Within r²SCAN+rVV10, GaHgF5 (space group #15) is found to have an E_form of -2.35 eV atom⁻¹.

SrAs2Se4 (space group #1) was studied in r²SCAN+rVV10 shifted to the HSE06 gap, where its index of refraction at 589 nm for light polarized 28° from the c-axis equals 2.98, its 589 nm refractive index along an indicatrix axis inclined at 45° to b equals 3.67 and its 589 nm refractive index along an indicatrix axis inclined at 52° to b equals 3.84.